Calculated properties

Y3NTe3 (#14)
functional: HSE06
computed lowest direct bandgap: 1.82 eV
computed E_gap with SO coupling: 1.60 eV
computed lowest direct bandgap including spin-orbit interaction: 1.64 eV